Within r²SCAN+U, SrLaCrSnO6 (Pc) is found to have a Cr-projected spin moment magnitude from a calculation with spin-orbit coupling of 2.43 μ_B and a total spin magnetic moment with spin-orbit coupling of 3.00 μB per formula unit. the thallium scandium protactinium telluride Tl<sub>4</sub>Sc<sub>3</sub>PaTe<sub>8</sub> (R-3m) was studied in r²SCAN+rVV10, where its Sc-projected spin moment magnitude from a calculation with spin-orbit coupling equals 0.14 μ_B and its Pa-projected spin moment magnitude from a calculation with spin-orbit coupling equals 1.08 μ_B. FeTlNa2O4 (P2/m, no. 10) was studied in r²SCAN+U, where its Fe-projected spin moment magnitude from a calculation with spin-orbit coupling equals 4.04 μ_B. Within r²SCAN+U, the rubidium manganese protactinium oxide RbMnPaO<sub>5</sub> (Cc) is found to have a Mn-projected spin moment magnitude from a calculation with spin-orbit coupling of 2.42 μ_B and a total spin magnetic moment with spin-orbit coupling of 3.00 μB per formula unit.